Calculated properties

Task: estimate the PET-OMat-S (machine-learned potential) result for LuSe₂ (space group P4/nmm, no. 129).
Answer: cell volume (6 atoms) 131.5 Å³ and volume per atom 21.92 Å³

Q: What does LDA give for FeSc₃N (space group Pm-3m, no. 221)?
A: The cell volume (Z = 1) is 77.15 Å³.

Q: What does r²SCAN+rVV10 give for HfCrN (space group P4/nmm, no. 129)?
A: The cell volume is 70.40 Å³ and the number of formula units Z is 2.

Q: What does GGA-PBEsol give for Sr₂SeTe (space group P4/mmm, no. 123)?
A: The cell volume is 132.1 Å³ and the number of formula units Z is 1.

Q: What does PET-MAD-S 1.6 (machine-learned potential) give for Mg6CdZnO8 (space group P4/mmm)?
A: The cell volume is 159.3 Å³ and the number of formula units Z is 1.

Task: estimate the optB88-vdW result for AgInGa4Te4Se4 (space group P-42m).
Answer: cell volume (Z = 1) 407.4 Å³

Task: estimate the GGA-PBEsol result for BaZnSb₂ (space group P4/nmm, no. 129).
Answer: cell volume (8 atoms) 231.2 Å³

Task: estimate the r²SCAN-L result for chalcopyrite CdGeAs2 (space group I-42d).
Answer: cell volume 411.7 Å³ and number of formula units Z 4

Q: What does r²SCAN give for BaAu₁₁Sn (space group C2/m, no. 12)?
A: The cell volume is 527.0 Å³, the number of atoms in the cell is 26 and the volume per atom is 20.27 Å³.

Q: What does HSE give for calcite-type AlBO3 (space group R-3c)?
A: The cell volume (hexagonal axes) is 236.7 Å³ and the number of formula units Z is 6.

Q: What does rVV10 give for Ga2TeS (space group C2/m)?
A: The cell volume is 442.3 Å³ and the number of atoms in the cell is 16.

Q: What does r²SCAN+rVV10 give for Sc4Zr5S9 (space group P-6m2)?
A: The cell volume (18 atoms) is 317.5 Å³ and the volume per atom is 17.64 Å³.

Task: estimate the r²SCAN result for HfNbCN (space group P4/mmm, no. 123).
Answer: cell volume (Z = 1) 45.84 Å³ and volume per atom 11.46 Å³

Q: What does r²SCAN+D3(BJ) give for VPt3Se6Te2 (space group P3m1)?
A: The cell volume is 261.0 Å³ and the number of atoms in the cell is 12.

Q: What does r²SCAN give for YS₂ (space group C2/m, no. 12)?
A: The cell volume is 275.8 Å³ and the number of formula units Z is 4.

Task: estimate the r²SCAN result for samsonite (Ag₄MnSb₂S₆).
Answer: cell volume (Z = 2) 564.7 Å³ and volume per atom 21.72 Å³